{"formula": "delafossite CuRhO2", "sg": "No. 166", "xc": "Meep, on r²SCAN with the gap of HSE06", "wire-grid polarisation extinction ratio for 248 nm light [dB]": 46.5, "wire grid polarizer transmission (248 nm) [%]": 39}